{"formula": "AlIn₃P₄", "sg": "P4̄3m", "case": "P monovacancy, under the most favorable growth conditions for the defect", "xc": "r2SCAN with HSE06 band edges", "remark": "further charges may be stable", "formation energy with the Fermi level at midgap [eV]": 2.34}
{"formula": "Y₂O₄", "sg": "C2/m", "case": "Y monovacancy, host decomposition products as atomic reservoirs", "xc": "r2SCAN with HSE06 band edges", "remark": "further charges may be stable", "formation energy with the Fermi level at midgap [eV]": 0.48}
{"formula": "AlInMgTe₄", "sg": "I4̄", "case": "Mg-site Li, under the most favorable growth conditions for the defect", "xc": "r2SCAN+rVV10 with HSE06 band edges", "remark": "further charges may be stable", "formation energy with the Fermi level at midgap [eV]": 0.14}
{"formula": "discandium trisulfide", "sg": "C2/m", "case": "S-site N, most favourable growth environment for this defect, position 4i, (x, y, z) = (0.26, 0, 0.76)", "xc": "r2SCAN with HSE06 band edges", "formation energy with the Fermi level at midgap [eV]": 1.61}
{"formula": "MgBa₂C₆O₆N₆", "sg": "R3̄", "case": "Ba-site K, host decomposition products as atomic reservoirs", "xc": "r2SCAN with HSE06 band edges", "remark": "further charges may be stable", "formation energy with the Fermi level at midgap [eV]": 0.82}
{"formula": "ReNa₃Rb₂O₆", "sg": "C2/m", "case": "Rb monovacancy, under the most favorable growth conditions for the defect", "xc": "r2SCAN with HSE06 band edges", "formation energy with the Fermi level at midgap [eV]": 0.93}
{"formula": "Al₁₁O₁₅N", "sg": "P1", "case": "Al-site Si, Wyckoff position 1a at (0.52, 0.24, 0.86), chemical potentials most favourable to the defect", "xc": "r2SCAN with HSE06 band edges", "formation energy with the Fermi level at midgap [eV]": 0.26}
{"formula": "BaHfSi3O9", "sg": "P-6c2", "case": "Si vacancy, in the growth that favours it most", "xc": "r2SCAN with HSE06 band edges", "formation energy with the Fermi level at midgap [eV]": 5.38}
{"formula": "InSiO₃", "sg": "P3̄1m", "case": "O-site S, under the most favorable growth conditions for the defect", "xc": "r2SCAN with HSE06 band edges", "remark": "further charges may be stable", "formation energy with the Fermi level at midgap [eV]": 2.24}
{"formula": "AlGaSrS₄", "sg": "P4/nbm", "case": "S monovacancy, under the most favorable growth conditions for the defect", "xc": "r2SCAN with HSE06 band edges", "remark": "further charges may be stable", "formation energy with the Fermi level at midgap [eV]": 1.78}
{"formula": "4H-carborundum", "case": "Si-site Ti, Wyckoff position 2a at (0, 0, 0), chemical potentials most favourable to the defect", "xc": "r2SCAN with HSE06 band edges", "formation energy with the Fermi level at midgap [eV]": 2.33}
{"formula": "Ti₂CaO₅", "sg": "Pbam", "case": "Ti monovacancy, 4e site at (0, 0, 0.24), most favorable growth conditions for the defect", "xc": "r2SCAN with HSE06 band edges", "remark": "further charges may be stable", "formation energy with the Fermi level at midgap [eV]": 4.82}
{"formula": "CuAgO₂", "sg": "C2/m", "case": "O-site C, host decomposition products as atomic reservoirs", "xc": "r2SCAN with HSE06 band edges", "formation energy with the Fermi level at midgap [eV]": 7.30}
{"formula": "Zn₂SrSb₂", "sg": "P3̄m1", "case": "Sr-site Li, under the most favorable growth conditions for the defect", "xc": "r2SCAN+rVV10 with HSE06 band edges", "formation energy with the Fermi level at midgap [eV]": 0.19}
{"formula": "chalcostibite CuSbS2", "sg": "Pnma", "case": "Te on Sb's site, in the growth that favours it most", "xc": "r2SCAN+rVV10 with HSE06 band edges", "remark": "further charges may be stable", "formation energy with the Fermi level at midgap [eV]": 1.65}
{"formula": "In₂Ca₃Si₃O₁₂", "sg": "Ia3̄d", "case": "Ca-site Dy, under the most favorable growth conditions for the defect", "xc": "r2SCAN with HSE06 band edges", "remark": "further charges may be stable", "formation energy with the Fermi level at midgap [eV]": -0.59}
{"formula": "half-Heusler PtTiGe", "sg": "F4̄3m", "case": "Pt monovacancy, under the most favorable growth conditions for the defect", "xc": "r2SCAN with HSE06 band edges", "remark": "further charges may be stable", "formation energy with the Fermi level at midgap [eV]": 1.82}
{"formula": "hafnium titanate", "sg": "I4₁/a", "case": "O-site F, under the most favorable growth conditions for the defect", "xc": "r2SCAN with HSE06 band edges", "remark": "further charges may be stable", "formation energy with the Fermi level at midgap [eV]": -1.07}
{"formula": "chalcopyrite CGSe", "sg": "I4̄2d", "case": "Ga-site Mg, under the most favorable growth conditions for the defect", "xc": "r2SCAN with HSE06 band edges", "formation energy with the Fermi level at midgap [eV]": 0.14}
{"formula": "stibioclaudetite (SbAsO₃)", "case": "H interstitial, under the most favorable growth conditions for the defect", "xc": "r2SCAN+rVV10 with HSE06 band edges", "formation energy with the Fermi level at midgap [eV]": 1.09}
{"formula": "BaP4Te2", "sg": "Pnma", "case": "P vacancy, site 4c at 0.38 0.25 0.12, in the growth that favours it most", "xc": "r2SCAN+rVV10 with HSE06 band edges", "remark": "further charges may be stable", "formation energy with the Fermi level at midgap [eV]": 1.23}
{"formula": "AlIn₃Sb₄", "sg": "P4̄3m", "case": "In-site Sn, under the most favorable growth conditions for the defect", "xc": "r2SCAN+rVV10 with HSE06 band edges", "formation energy with the Fermi level at midgap [eV]": 0.20}
{"formula": "kyanite (Al2SiO5)", "sg": "P-1", "case": "interstitial Al, in the growth that favours it most", "xc": "r2SCAN with HSE06 band edges", "remark": "further charges may be stable", "formation energy with the Fermi level at midgap [eV]": 3.74}
{"formula": "orthorhombic calcium zirconium trioxide", "case": "O-site F, Wyckoff 8d, x = 0.2, y = 0.56, z = 0.7, optimal growth conditions for forming this defect", "xc": "r2SCAN with HSE06 band edges", "remark": "further charges may be stable", "formation energy with the Fermi level at midgap [eV]": -1.13}